| Formula | Symmetry | Functional | Electron mobility in the cell [cm2/V·s] | μ_p in the cell [cm2/V·s] |
|---|---|---|---|---|
| ordered AlSb0.5As0.5 | P-4m2, tetragonal | AMSET (on r2SCAN's bands) | 1153.8 | 408.6 |